formula, symmetry, system, theory, isotropic part of the surface stress tensor (positive for tension) [N/m]
TaNb2C3, C2/m, "(131) surface, ending in TaNb2C3 over TaNb2C3", r2SCAN, 4.2
Cu2MgSiS4, Pmn21, "(120) surface, ending in CuS over Mg, S and S", r2SCAN, 0.0
Ba8IrO2, C2/m, "(110) surface, ending in Ba over Ba and O", r2SCAN+rVV10, 0.0
Mo2Cr3C2 (001), C2/m, "outermost layer half a layer of Cr, subsurface Mo", r2SCAN, 0.7
YMg5Rh (100), Cmcm, "outermost layer YMg5Rh, subsurface YMg5Rh", r2SCAN, 1.0
A-type lanthana (0001), -, "outermost layer O, subsurface La", r2SCAN, 3.1
Ba3Sb4O, P21/c, "(001) surface, ending in Ba over Ba and Sb", r2SCAN+rVV10, 0.2
Ca4Ni2Zn3 (010), C2/m, "outermost layer Ca4Ni2Zn3, subsurface Ca4Ni2Zn3", r2SCAN, 0.7